First-principles data

At the DFT (r2SCAN) level, orthorhombic ReSrO2N (space group Pmma, orthorhombic) shows an E_hull of 0.0 meV/atom, a cohesive energy per atom of 5.87 eV per atom, a density of states at the Fermi energy of 0.24 per eV per atom, an unrenormalized Sommerfeld coefficient γ0 of 2.85 mJ/(mol K²), a density of 8.63 g/cm3 and a formation energy E_f calculated with spin–orbit coupling (SOC) of -1.894 eV per atom. At the DFT (r2SCAN) level, rhombohedral MgY4 (space group R-3m, rhombohedral) shows an E_hull of 74 meV/atom, a cohesive energy per atom of 3.61 eV per atom, a density of states at the Fermi energy of 0.79 per eV per atom, an unrenormalized Sommerfeld coefficient γ0 of 9.25 mJ/(mol K²) and a density of 3.98 g/cm3. According to DFT (r2SCAN), tetragonal Mn2UGe2 (space group I4/mmm, tetragonal) has an E_hull of 0.0 meV/atom, a cohesive energy per atom of 4.34 eV per atom, a density of states at the Fermi energy of 0.67 per eV per atom, an unrenormalized Sommerfeld coefficient γ0 of 7.90 mJ/(mol K²), a density of 8.97 g/cm3 and a formation energy E_f calculated with spin–orbit coupling (SOC) of -0.402 eV per atom. Experiment gives it a Sommerfeld coefficient of 30.3 mJ/(mol K²) (ThCr2Si2 type). According to DFT (r2SCAN), orthorhombic GaPdTm (space group Pnma, orthorhombic) has an E_hull of 0.0 meV/atom, a density of states at the Fermi energy of 0.51 per eV per atom, an unrenormalized Sommerfeld coefficient γ0 of 3.60 mJ/(mol K²) and a density of 10.14 g/cm3. At the r²SCAN+rVV10 level, monoclinic SbN2Se2 (space group C2/m, monoclinic) shows an E_hull of 59 meV/atom, a cohesive energy per atom of 3.66 eV per atom, a density of states at the Fermi energy of 0.47 per eV per atom, an unrenormalized Sommerfeld coefficient γ0 of 5.55 mJ/(mol K²), a density of 4.06 g/cm3 and a formation energy E_f calculated with spin–orbit coupling (SOC) of -0.101 eV per atom. At the DFT (r2SCAN) level, monoclinic AuIrSr3 (space group C2/m, monoclinic) shows an E_hull of 69 meV/atom, a cohesive energy per atom of 3.62 eV per atom, a density of states at the Fermi energy of 0.59 per eV per atom, an unrenormalized Sommerfeld coefficient γ0 of 6.95 mJ/(mol K²), a density of 6.49 g/cm3 and a formation energy E_f calculated with spin–orbit coupling (SOC) of -0.424 eV per atom. According to DFT (r2SCAN), cubic Ag3Sb4F24 (space group I-43d, cubic) has an E_hull of 0.0 meV/atom, a cohesive energy per atom of 3.53 eV per atom, a density of states at the Fermi energy of 0.38 per eV per atom, an unrenormalized Sommerfeld coefficient γ0 of 27.9 mJ/(mol K²), a density of 4.47 g/cm3 and a formation energy E_f calculated with spin–orbit coupling (SOC) of -2.234 eV per atom. According to DFT (r2SCAN), Ti4RuCu (space group P4/mmm) has an E_hull of 29 meV/atom, a cohesive energy per atom of 5.14 eV per atom, a density of states at the Fermi energy of 0.63 per eV per atom, an unrenormalized Sommerfeld coefficient γ0 of 8.88 mJ/(mol K²) and a density of 6.46 g/cm3.